Calculated properties

Calculations on Ca$_{2}$Y (P$\bar{3}$m1) with r²SCAN yield a unit-cell volume of 118.0 Å³ and a number of formula units Z of 1. Calculations on Mg$_{24}$Pt$_{15}$Zn$_{10}$ (R3m) with r²SCAN yield a unit-cell volume (hexagonal axes) of 2512 Å³ and a number of formula units Z of 3. With r²SCAN, we obtain for EuHfIr$_{2}$Pt$_{4}$ (I4/mmm) a unit-cell volume (16 atoms) of 263.5 Å³ and a volume per atom of 16.47 Å³. With r²SCAN, we obtain for MgZn$_{2}$P$_{2}$ (P$\bar{3}$m1) a unit-cell volume (Z = 1) of 86.35 Å³.